Calculated properties

intermetallic GdAl4 in Imma was studied in r2SCAN, where its unit cell volume (Z = 4) equals 380.4 Å³.
Within HSE12s, Y4Zr4Pb3Sb (yttrium zirconium lead antimonide) in I4mm is found to have a unit cell volume (Z = 2) of 636.2 Å³.
Within PBEsol, intermetallic SrMgAl4 in Cmmm is found to have a unit cell volume of 262.5 Å³, a number of atoms in the cell of 12 and a volume per atom of 21.88 Å³.
RhSi in Pnma was studied in r2SCAN, where its unit cell volume (Z = 4) equals 109.2 Å³.
Within PBEsol, elpasolite Cs2NaYCl6 is found to have a unit cell volume of 1204 Å³ and a number of atoms in the cell of 40.
Within MACE-MPA-0 (machine-learned potential), PtPdNi2Ge4 (platinum palladium nickel germanide) in Pm is found to have a unit cell volume (8 atoms) of 122.4 Å³.
Hf6AlGaN in P3m1 was studied in PBEsol, where its unit cell volume (Z = 1) equals 161.2 Å³ and its volume per atom equals 17.91 Å³.
Within r2SCAN, intermetallic RuRh in P-3m1 is found to have a unit cell volume of 54.51 Å³, a number of formula units Z of 2 and a volume per atom of 13.63 Å³.
SiNF in Pmn21 was studied in r2SCAN+rVV10, where its unit cell volume (Z = 2) equals 67.32 Å³ and its volume per atom equals 11.22 Å³.
Within r2SCAN, Sr2AgGe (strontium silver germanide) in P2_1/m is found to have a unit cell volume (Z = 2) of 243.8 Å³.
AlHfNbO6 (aluminum hafnium niobium oxide) in P2_1/c was studied in r2SCAN, where its unit cell volume (Z = 4) equals 380.9 Å³.
CaNi3Se4 in P-6m2 was studied in r2SCAN, where its unit cell volume (Z = 10) equals 1466 Å³.